At the HSE06 with spin–orbit coupling level, CB electrons in rhombohedral CuScTe<sub>2</sub> [#160] shows a Seebeck coefficient at 900 K and a carrier concentration of 1e+18 cm⁻³ of 31 μV/K, a Seebeck coefficient at 900 K and a carrier concentration of 1e+19 cm⁻³ of -153 μV/K, a Seebeck coefficient at 900 K and a carrier concentration of 1e+20 cm⁻³ of -302 μV/K and a Seebeck coefficient at 900 K and a carrier concentration of 1e+21 cm⁻³ of -135 μV/K.
At the HSE06 with spin–orbit coupling level, CB electrons in orthorhombic O<sub>2</sub>PbPd [#74] shows a Seebeck coefficient at 900 K and a carrier concentration of 1e+18 cm⁻³ of -591 μV/K, a Seebeck coefficient at 900 K and a carrier concentration of 1e+19 cm⁻³ of -500 μV/K, a Seebeck coefficient at 900 K and a carrier concentration of 1e+20 cm⁻³ of -306 μV/K and a Seebeck coefficient at 900 K and a carrier concentration of 1e+21 cm⁻³ of -130 μV/K.
According to HSE06 with spin–orbit coupling, electrons in BaCuN [C2/c] has a Seebeck coefficient at 900 K and a carrier concentration of 1e+18 cm⁻³ of -295 μV/K, a Seebeck coefficient at 900 K and a carrier concentration of 1e+19 cm⁻³ of -284 μV/K and a Seebeck coefficient at 900 K and a carrier concentration of 1e+20 cm⁻³ of -127 μV/K.
At the HSE06 with spin–orbit coupling level, electrons in ScSbS3 [P21/m] shows a Seebeck coefficient at 900 K and a carrier concentration of 1e+18 cm⁻³ of -635 μV/K, a Seebeck coefficient at 900 K and a carrier concentration of 1e+19 cm⁻³ of -439 μV/K, a Seebeck coefficient at 900 K and a carrier concentration of 1e+20 cm⁻³ of -244 μV/K and a Seebeck coefficient at 900 K and a carrier concentration of 1e+21 cm⁻³ of -81 μV/K.